Calculated properties

rock-salt ScAs (space group Fm-3m) / DFT (r2SCAN) / λep: 0.099 / electronic MFP λe (T = 300 K): 31.25 nm
AlB2-type TaB2 (space group P6/mmm), -3.6% uniaxial strain along [11-20] / DFT-PBEsol / λep: 0.859 / electronic MFP λe (T = 300 K): 6.450 nm
WMo (space group Cmmm) / DFT-PBEsol / λep: 0.344 / electronic MFP λe (T = 300 K): 14.97 nm
Nb3Os (space group Pm-3n, no. 223), on the lattice of Mo3Os / DFT-PBEsol / λep: 0.405 / electronic MFP λe (T = 300 K): 6.392 nm
Ni3Si (space group Pm-3m), -2.4% uniaxial strain along [110], other dimensions held / DFT-PBEsol (remark: doubtful) / λep: 0.101 / electronic MFP λe (T = 300 K): 10.69 nm
Pd (space group Fm-3m), +2.25% shear strain between [110] and [001] / DFT-PBEsol / λep: 0.351 / electronic MFP λe (T = 300 K): 7.593 nm
B2 CuSc (space group Pm-3m) / DFT (r2SCAN) / λep: 0.461 / electronic MFP λe (T = 300 K): 4.434 nm
fcc Ca, +4.5% shear strain between [001] and [110] / DFT-PBEsol (remark: doubtful) / λep: 0.130
V (space group Im-3m, no. 229), +1% uniaxial strain along [001] / DFT-PBEsol (remark: doubtful) / λep: 1.560 [observed: unstrained V (Im-3m): electron–phonon coupling constant = 0.6 (empirical, from tunnelling, Tc and specific heat)]
Cu (space group Fm-3m, no. 225), at 16 GPa / DFT (r2SCAN) / λep: 0.107 / electronic MFP λe (T = 300 K): 46.99 nm [observed: Cu (Fm-3m) at ambient pressure: electron–phonon coupling constant = 0.08 (femtosecond pump-probe reflectivity)]
Ti3Pt (space group Pm-3n, no. 223) / DFT (r2SCAN) / λep: 0.788 / electronic MFP λe (T = 300 K): 1.521 nm
CsCl-type RuSi / DFT-PBEsol / λep: 0.152 / electronic MFP λe (T = 300 K): 42.48 nm